DFT results

Crystal & Symmetry & Functional & Remark & Magnetic moment [μB per formula unit] \\
\hline
AcTeBr & Pnma & r²SCAN & - & 0.00 \\
CuBa$_{2}$O$_{2}$I & P2$_{1}$/m & r²SCAN & - & 0.00 \\
VCsI$_{3}$ & P6$_{3}$/mmc & r²SCAN+D3(BJ)-ATM & not the ground state & 3.0 \\
YMnNiGe2 & I-4m2 & r²SCAN & - & 4.09 \\
Y$_{2}$Si$_{2}$O$_{7}$ & P2$_{1}$/m & r²SCAN & - & 0.00 \\
CuNaS & P4/nmm & r²SCAN+rVV10 & - & 0.00 \\
Mn$_{10}$Ge$_{3}$Si$_{3}$ & P$\bar{6}$2m & r²SCAN & - & 29.11 \\
Ni3PtPd2Au2 & Fmm2 & GGA-PBE & another spin order may be lower & 2.51 \\